DFT results

Q: What does r2SCAN give for the (100) surface of SrNd2Os3Si9 in Cm?
A: The γ_surf is 1.35 J/m2.

Task: estimate the r2SCAN+rVV10 result for a rock-salt ScBi(110) slab in Fm-3m (top layer ScBi, then ScBi).
Answer: γ_surf 1.17 J/m2

Q: What does HSE06 give for a HfZr2CN2(110) slab in I4/mmm (4.6 Å slab) (remark: doubtful: it includes the strain energy of another functional's geometry)?
A: The γ_surf is 1.77 J/m2.

Task: estimate the r2SCAN+rVV10 result for a WB4(10-11) slab in P6_3/mmc.
Answer: γ_surf 3.38 J/m2

Q: What does HSE06 give for a TaSn2(11-20) slab in P6_222 (6.2 Å slab) (remark: doubtful: it includes the strain energy of another functional's geometry)?
A: The γ_surf is 1.29 J/m2.

Task: estimate the r2SCAN result for a Fe3Pd2Pt(131) slab in Cmmm (top layer Fe3Pd2Pt, then Fe3Pd2Pt).
Answer: γ_surf 1.83 J/m2

Q: What does r2SCAN give for a Na2MgCl4(111) slab in Pbam (top layer 2 Cl, then Na)?
A: The γ_surf is 0.26 J/m2.

Task: estimate the vdW-DF-cx result for the (110) surface of SrHN in Pnma (10.4 Å film) (remark: doubtful: it includes the strain energy of another functional's geometry).
Answer: γ_surf 0.67 J/m2

Q: What does r2SCAN give for a Ni2CuB(10-1) slab in C2/m (spin-unpolarized)?
A: The γ_surf is 2.15 J/m2.

Task: estimate the r2SCAN result for a defect chalcopyrite ZnAl2Se4(101) slab.
Answer: γ_surf 0.63 J/m2

Task: estimate the PBEsol result for a LaErIr2(114) slab in P4/mmm.
Answer: γ_surf 1.42 J/m2

Task: estimate the r2SCAN result for a hexagonal MnNiGa(10-12) slab in P6_3/mmc.
Answer: γ_surf 1.56 J/m2